According to DD-RSH-CAM with spin-orbit coupling, Be$_4$TeSe$_3$ [I$\bar{4}$2m] has a calculated E$_g$^dir − E$_g$ (DD-RSH-CAM) of 0.00 eV. According to r2SCAN, TiRuIrGa [F$\bar{4}$3m] (at 600 K) has a median free path of the heat carriers of 19 nm, a median velocity of the phonons responsible for heat conduction of 2.7 km/s and a median lifetime of heat-carrying phonons of 7.2 ps. According to r2SCAN+rVV10, the Bi(0001)/AlN(10$\bar{1}$0) interface (remark: this method failed its lab check) has a reversible work per unit area to separate the interface into two free surfaces of 0.59 J/m2, an interfacial work of adhesion (bounded above by 2γ of the metal) of 0.59 J/m2 and a wetting angle of 25 °. According to PBEsol, Cu$_8$Ga [I4/mmm] (remark: without LO-TO splitting) has a highest optical phonon frequency at Γ of 226 cm-1.